According to r2SCAN and HSE06, MoCu2O5 [#12] has a high-frequency dielectric constant of 4.05, an ionic part of the relative permittivity of 4.60, a n of 2.01, a double refraction of 0.168, a sub-bandgap reflectance of 0.113 and an electronic part of the polarisability (αel) of 12.8 Å³ per formula unit.
According to GGA-PBEsol, Ir3B2 [#74] has an a-axis lattice constant of 2.818 Å, a b of 5.707 Å, a c lattice constant of 14.45 Å, a volumetric mass density of 17.10 g cm⁻³ and a nearest-neighbor distance averaged over all atoms of 2.109 Å.
At the r²SCAN level, Au6Ca2Ge3 [#189] shows a ρλ figure of merit along the worst transport axis of 31.8 ×10⁻¹⁶ Ω m².
According to r²SCAN, CaPdTeO6 [P-31c] has an effective mass of electrons in the (001) plane of 3.6 m_0 and a me* along c of 29 m_0.
At the r²SCAN level, V3Al2Ag3O12 [#230] shows a net magnetization of 0.00 Bohr magnetons per atom.
At the HSE06 level, Cu2PS4 [#121] (-1.2% biaxial strain parallel to (001)) (remark: doubtful: it relaxed to a cell whose proportions differ from the given one's by over 8%) shows a DOS near EF (about ±0.2 eV) of 0.627 states/eV per atom, an E_strained − E_unstrained of 1.043 meV atom⁻¹ and an average in-plane normal stress (+ tensile, − compressive) of -0.516 GPa.
According to r²SCAN, Pt4HfLa2Ge3 [#115] has an average Bader charge of La of 1.61 e, an average Bader charge of Hf of 1.61 e, an average Bader charge of Pt of -1.30 e and an average Bader charge of Ge of 0.12 e.
According to HSE06, RbK3Pt2As2 [Pm] has a max abs(m) in Pt atomic spheres of 0.15 μB and a max abs(m) in As atomic spheres of 0.14 μB.